First-principles data

monoclinic AuO₈P₂U [C2/m]; r2SCAN+U; unit cell volume 428.4 Å³; number of atoms in the cell 24; volume per atom 17.85 Å³